Computed values

* trigonal LaTiTeO₆ (space group P3̄1c): r²SCAN magnetic moment per atom 0.00 μB/atom